First-principles data

r2SCAN predicts that InIrSe3 [C2/m] has a vibrational free energy (50 K) of 28 meV/atom, a vibrational free energy (100 K) of 24 meV/atom, a vibrational free energy (200 K) of 3 meV/atom, a vibrational free energy (298 K) of -29 meV/atom, a vibrational free energy (600 K) of -171 meV/atom and a vibrational free energy (1000 K) of -417 meV/atom.

r2SCAN predicts that Y2Mg3Ru2 [C2/m] has a mean Bader basin volume (Y) of 17.5 Å³, a mean Bader basin volume (Mg) of 11.0 Å³ and a mean Bader basin volume (Ru) of 42.4 Å³.

r2SCAN gives AgScP2O7 [C2] (at 300 K) a cubic forces at classical thermal displacements percent of harmonic of 14 and a tunnelling percent of conductivity of 13.

r2SCAN+U predicts that BaCeInBr6 [P-31c] has a site moments (Ce) of 1.01 μB.

r2SCAN predicts that La2Rh2Ag [Immm] has a formation energy of -0.62 eV/atom.

r2SCAN predicts that a (110) slab of full-Heusler MgPd2Sb (thickness t = 11.4 Å) has a calculated band gap of 0.00 eV.

HSE06 gives Pb substituting for Te (site 3 of 3) in alpha-As2Te3 [C2/m] (1 in 18) (remark: doubtful: it includes the strain energy of another functional's geometry) a substitution energy of 0.47 eV.

an optimally tuned hybrid (PBE-based) gives cubic pyrochlore terbium pyrogermanate (remark: 4f levels left out) a calculated excess of the least direct gap over the band gap, by the optimally tuned hybrid of 0.14 eV, a tuned share of exact exchange at short range of 26.4 % and a spread of the Wannier function that it's tuned on of 1.06 Å².

r2SCAN gives Ni7Cu [Fm-3m] a field gradient Vzz (Cu) of 0.00 ×10²¹ V/m².

AM05 predicts that Zr5Al [Cmmm] has a density of states within about 0.4 eV of the Fermi level of 1.128 states/eV per atom.

r2SCAN gives LiMnNpS4 [C2/c] an electron mass (at 16° from c) of 0.37 m_e, an electron mass (at 16° from the normal to the bc plane) of 1.4 m_e and an electron mass (along b) of 2.5 m_e.

r2SCAN predicts that Cu5O4(AsO4)2 [P-1] has a gap slope with pressure of -35.9 meV/GPa, a calculated gap slope with log volume of 2.37 eV, a calculated least direct gap slope with log volume of 1.99 eV, a log moment slope with log volume of 0.21 and a hydrostatic bulk modulus of 66.0 GPa.

HSE06 predicts that CrV2MoO6 [R3] has a sizes of the largest moments within atomic spheres (Cr) of 2.46 μB, a sizes of the largest moments within atomic spheres (Mo) of 1.55 μB and a sizes of the largest moments within atomic spheres (V) of 1.52 μB.

r2SCAN+rVV10 predicts that Ru2SiO7 [C2221] has a formation energy of -1.61 eV/atom.

optB86b-vdW predicts that hafnium monosulfide [I41md] has a lowest optical phonon at the zone centre (negative if imaginary) of 124.7 cm⁻¹.

r2SCAN gives MnNiSb6 [C2/m] a quadrupole coupling size (Ni) of 5.13 MHz and a highest NQR line (Ni) of 2.66 MHz.

r2SCAN gives CaOsO3 [Pnma] an elastic constant (C11) of 317 GPa, an elastic constant (C12) of 133 GPa, an elastic constant (C13) of 202 GPa, an elastic constant (C22) of 340 GPa, an elastic constant (C23) of 107 GPa and an elastic constant (C33) of 267 GPa.

r2SCAN gives In2TiO5 [Pnma] an elastic constant (C11) of 257 GPa, an elastic constant (C12) of 141 GPa, an elastic constant (C13) of 111 GPa, an elastic constant (C22) of 342 GPa, an elastic constant (C23) of 150 GPa and an elastic constant (C33) of 273 GPa.

r2SCAN+U gives miguelromeroite (Mn5(HAsO4)2(AsO4)2·4H2O) a calculated band gap of 2.64 eV.

HSEsol gives Ca2PdAuP2 [Amm2] (remark: doubtful) a density of states within about 0.4 eV of the Fermi level of 0.172 states/eV per atom.

r2SCAN shifted to the HSE06 gap predicts that Sr2PdTeO6 [C2/m] has a refractive index at long wavelengths of 2.02, an electronic permittivity of 4.09, a refractive index at 589 nm of 2.08, a birefringence at long wavelengths of 0.163, a birefringence at 589 nm of 0.198 and a Abbe number of 25.

r2SCAN gives KLiZnH4 [P63] an energy above hull of 0.0 meV/atom, a cohesive energy of 2.20 eV/atom and a density of 1.93 g/cm³.

r2SCAN+rVV10 predicts that YIn4I7 [C2/m] has a field gradient Vzz (Y) of 3.44 ×10²¹ V/m² and a field gradient's asymmetry (Y) of 0.35.

Experiment gives unstrained AgGaO2 (α, delafossite, R-3m) a band gap of 2.38 eV. M06 gives α-AgGaO2 [R-3m] (+6.75% shear strain between [1-100] and [11-20]) a calculated band gap of 2.71 eV.

r2SCAN gives a dilute solid solution of iron in hexagonal magnesium diboride (remark: it replaces Mg; with a chemical potential of -0.22 eV for the replaced atom) a heat of solution from its element of 0.39 eV.

r2SCAN with HSE06 band edges gives Cu on Zn's site in Rb2ZnH4 [Pnma] (in equilibrium with the phases into which the crystal would decompose) a formation energy with Fermi level at valence band top (charge +1) of -0.72 eV, a formation energy with Fermi level at valence band top (charge 0) of 1.80 eV and a formation energy with Fermi level at valence band top (charge -1) of 4.57 eV.

DD-RSH-CAM predicts that a Br vacancy in Rb2(OH)Br [P21/m] has a transition level above valence band (+1/0) of 5.87 eV, a transition level below conduction band (+1/0) of 1.78 eV, a transition level above valence band (0/-1) of 7.22 eV and a transition level below conduction band (0/-1) of 0.43 eV.

r2SCAN + SOC gives p-type transport in BaPdTe [I41md] (remark: The undoped crystal's own electrons and holes change the coefficient by 10 μV/K or more up to 10¹⁸ per cm³ at 600 K and up to 10¹⁹ at 900 K, and the second set's often at heavier doping and lower temperature too. Those values hang on the gap, and on giving electrons and holes the same relaxation time. r2SCAN usually makes a gap too narrow. HSE06 gives these bands a gap of 1.08 eV) a highest power factor over relaxation time (300 K) of 20 ×10¹⁰ W/(m K² s), a highest power factor over relaxation time (600 K) of 49 ×10¹⁰ W/(m K² s) and a highest power factor over relaxation time (900 K) of 70 ×10¹⁰ W/(m K² s).

r2SCAN gives AuPbBi [F-43m] a formation energy of -0.05 eV/atom.

HSE06 gives Au2AgIn [I4/mmm] a formation energy of -0.16 eV/atom.

evGW0@r2SCAN predicts that Bi2CN2O2 [P-3m1] has a calculated band gap of 2.83 eV.

evGW@r2SCAN predicts that Ga2F3 [C2/m] has a calculated band gap of 4.41 eV.